Calculated properties

| formula | symmetry | method | result |
|---|---|---|---|
| tetragonal YCoRuB2 | I-4m2 | r2SCAN | cell volume 131.4 Å³; number of atoms in the cell 10 |
| monoclinic Na2YLaTe4 | P2/m | PBEsol | cell volume 256.7 Å³; number of atoms in the cell 8 |
| trigonal HfNbS2Te2 | P3m1 | optPBE-vdW | cell volume (6 atoms) 156.1 Å³ |
| Rh2Zn4GeSi | P-6m2 | MACE-MPA-0 (machine-learned potential) | cell volume 121.9 Å³; number of formula units Z 1 |